DFT results

TaNbO4 (space group #12) by DFT-HSE06 → volume of the conventional unit cell 323.5 Å³, number of formula units Z 4
MgO (space group Pm-3m) by DFT-PBEsol → volume of the conventional unit cell 18.27 Å³, number of formula units Z 1
LiI (space group R-3) by DFT-HSE06 → volume of the conventional unit cell (hexagonal axes) 1594 Å³, number of formula units Z 18
In3Al2N5 (space group #166) by DFT-r2SCAN → volume of the conventional unit cell (hexagonal axes) 326.6 Å³, number of formula units Z 3
Se (space group R-3) by r²SCAN+D3(BJ) → volume of the conventional unit cell (hexagonal axes) 493.0 Å³, number of atoms in the cell 18
NiS (space group #36) by DFT-PBEsol → volume of the conventional unit cell 122.2 Å³, number of formula units Z 4
Zn4STe3 (space group Pmm2) by Stillinger-Weber (force field) → volume of the conventional unit cell 209.1 Å³, number of formula units Z 1
CsBrF2 (space group R-3m) by PET-MAD-S 1.6 (machine-learned potential) → volume of the conventional unit cell (hexagonal axes) 369.3 Å³, number of formula units Z 3
B2AsBi (space group #160) by DFT-HSE06 → volume of the conventional unit cell (hexagonal axes) 403.9 Å³, number of atoms in the cell 24
HgTaS2 (space group #166) by r²SCAN+rVV10 → volume of the conventional unit cell (hexagonal axes, 12 atoms) 256.9 Å³, volume per atom 21.41 Å³
LiMgPdSn-type TiFeCoAl by DFT-r2SCAN → volume of the conventional unit cell (Z = 4) 191.3 Å³
Cs2Ti6O13 (space group #12) by DFT-r2SCAN → volume of the conventional unit cell (Z = 2) 565.3 Å³